Ca3YZr2N6 (space group C2/m) by DFT (r2SCAN) → unit cell volume 331.9 Å³, number of formula units Z 2
MgHg2Se3 (space group Cmc21) by DFT (r2SCAN) → unit cell volume (Z = 4) 681.8 Å³
cubic PbZrO3 (space group Pm-3m) by PET-OMat-S (machine-learned potential) → unit-cell volume 73.39 Å³, number of atoms in the cell 5
V4GaPb (space group P4/mmm) by SevenNet-l3i5 (machine-learned potential) → unit cell volume (6 atoms) 92.89 Å³
TiV4W (space group F-43m) by TM → conventional cell volume 343.1 Å³, number of formula units Z 4, volume per atom 14.30 Å³
Li6HgO4 (space group P42/nmc) by MACE-MPA-0 (machine-learned potential) → volume of the conventional unit cell 230.1 Å³, number of atoms in the cell 22, volume per atom 10.46 Å³
CaCu3Ga2Ru2O12 (space group C2/m) by DFT (r2SCAN) → cell volume (40 atoms) 399.6 Å³
LaRhAl2 (space group Cmcm) by DFT (r2SCAN) → unit cell volume 330.7 Å³, number of atoms in the cell 16, volume per atom 20.67 Å³
BaSrUNiO6 (space group F-43m) by DFT (r2SCAN) → cell volume V (40 atoms) 562.2 Å³, volume per atom 14.05 Å³
Zr5Cd4PbB8 (space group P3m1) by DFT (r2SCAN) → volume of the unit cell 264.1 Å³, number of atoms in the cell 18
Ga5N2PAs2 (space group R3m) by DFT (r2SCAN) → volume of the unit cell (hexagonal axes, 30 atoms) 523.3 Å³, volume per atom 17.44 Å³
InSb3Se2Te4 (space group Pm) by PBE+D3(BJ) → cell volume V (10 atoms) 294.1 Å³
YRh2Si (space group R-3m) by DFT (PBE) → cell volume V (hexagonal axes) 604.4 Å³, number of atoms in the cell 36, volume per atom 16.79 Å³
Mg2SnZnO4 (space group P4/mmm) by RPBE → unit cell volume 99.79 Å³, number of formula units Z 1
SrVHO2 (space group P4/mmm) by DFT (r2SCAN) → unit cell volume 56.50 Å³, number of formula units Z 1
La2IrI (space group R-3m) by DFT (LDA) → unit cell volume (hexagonal axes, 24 atoms) 718.6 Å³, volume per atom 29.94 Å³
MoAu6Al (space group P4/mmm) by PET-OMat-S (machine-learned potential) (remark: not the ground state) → cell volume V (8 atoms) 140.2 Å³
Ti4AlBN2 (space group P63/mmc) by DFT (r2SCAN) → volume of the conventional unit cell (16 atoms) 189.3 Å³, volume per atom 11.83 Å³
NaScP2S6 (space group P-31c) by DFT (r2SCAN) → unit cell volume (20 atoms) 463.2 Å³
Hf2ZrNiSi4 (space group Pm) by DFT (PBEsol) → unit cell volume 127.8 Å³, number of atoms in the cell 8
MgZn3Se2S2 (space group Cmm2) by PET-OMat-S (machine-learned potential) → conventional cell volume 362.0 Å³, number of formula units Z 2, volume per atom 22.62 Å³
Ni3Fe (space group I4/mmm) by DFT (PBE) → unit cell volume 88.76 Å³, number of atoms in the cell 8, volume per atom 11.10 Å³
CaMg3Zn2As4 (space group P-3m1) by DFT (r2SCAN) → volume of the conventional unit cell (Z = 1) 208.9 Å³
LuTe (space group P63/mmc) by PET-MAD-S 1.6 (machine-learned potential) (remark: doubtful: it relaxed to a cell whose proportions differ from the given one's by over 8%) → unit cell volume (4 atoms) 110.7 Å³
Ni3GeSi2 (space group Pmm2) by DFT (LDA) → cell volume (Z = 2) 137.4 Å³, volume per atom 11.45 Å³
Ca3SiTe (space group P-6m2) by WC → unit cell volume (5 atoms) 146.7 Å³
In3AlP3As (space group Cm) by PET-OMat-S+D3(BJ) (machine-learned potential) → cell volume V 395.6 Å³, number of formula units Z 2
Rb2SnGeI6 (space group P4/mmm) by PBEsol+D3 → unit cell volume 424.2 Å³, number of formula units Z 1
Ca(O2)2 (space group I4/mmm) by DFT (r2SCAN) → unit-cell volume (Z = 2) 129.0 Å³, volume per atom 12.90 Å³
Ta3Cr (space group P4/mmm) by DFT (r2SCAN) (remark: doubtful: a missing or small moment may come from starting with too little spin, or none) → unit cell volume (4 atoms) 65.82 Å³
TmCuO2 (space group P63/mmc) by DFT (r2SCAN) → unit-cell volume (Z = 2) 116.3 Å³
Mg6CoNi2 (space group P2) by MACE-MPA-0 (machine-learned potential) → cell volume (18 atoms) 311.6 Å³